DFT results

Calculations on Pd₉Al (No. 65) with PBE yield a net moment m per formula unit of 0.00 μB. Calculations on ReNi7 (Fm-3m) with AM05 yield a net moment m per formula unit of 1.10 μB. With r2SCAN+rVV10, we obtain for InGaSe₂ (No. 160) a net moment m per formula unit of 0.00 μB. With vdW-DF-cx, we obtain for distrontium copper trioxide (No. 71) a net moment m per formula unit of 0.00 μB.